Simulation summary

rhombohedral YInN2 [R-3m, no. 166] was studied in PBEsol (remark: doubtful), where its static dielectric constant equals 45.0. Within PBEsol, tetragonal YPd2Ge2 [I4/mmm, no. 139] is found to have a mean linear thermal expansion at 300 K in the full quasi-harmonic approximation by PBEsol of 13.6 10⁻⁶/K and a share of the positive part of the expansion at 300 K that modes with a negative Grüneisen parameter cancel, by PBEsol of 0.0 %. HfFeCo4Sn2 [R-3m] was studied in r²SCAN, where its magnetic moment equals 1.00 μB per atom. Within PBEsol, monoclinic Pb6Te5I2 [C2/m, no. 12] is found to have a density of 7.59 g/cm³. Within r2SCAN+rVV10, trigonal AgCoCl3 [P3m1, no. 156] (remark: the magnetic order is undecided) is found to have a largest atomic moment of 2.56 μB, a magnetisation of 0.33 T and a lead of parallel spins over the best other order of 0.0 meV per magnetic atom. Within r²SCAN, orthorhombic V2BC [Cmcm, no. 63] is found to have a density of 5.69 g/cm³, an energy above competing phases of 44 meV/atom, a cohesive energy of 6.51 eV/atom and a states at Fermi level of 0.49 per eV per atom. Within r²SCAN, monoclinic CsAcGeSe4 [P21, no. 4] is found to have a calculated least direct gap of 2.32 eV. Within r2SCAN, of the electrons alone, half-Heusler yttrium platinum antimonide is found to have a refractive index of 4.232 and a birefringence of 0.000. tetragonal ordered TaGe0.5Si1.5 [P4mm, no. 99] was studied in PBEsol, where its phonon-limited resistivity at 300 K equals 10.4 μΩ cm. In the lab, TaGe0.5Si1.5 (alloy, P6222) shows a resistivity of 73 μΩ cm (298 K). Within PBEsol, cubic TiWTaAl [F-43m, no. 216] is found to have a lowest optical phonon at the zone centre (negative if imaginary) of 136.3 cm⁻¹. monoclinic Cu4Mn5F18 [P21/c, no. 14] was studied in r²SCAN (remark: the magnetic order is undecided), where its magnetic moment equals 0.78 μB per atom. Within r²SCAN, MgGa3 [I4/mmm] is found to have a density of 5.43 g/cm³, an energy above competing phases of 87 meV/atom, a cohesive energy of 2.59 eV/atom and a states at Fermi level of 0.33 per eV per atom.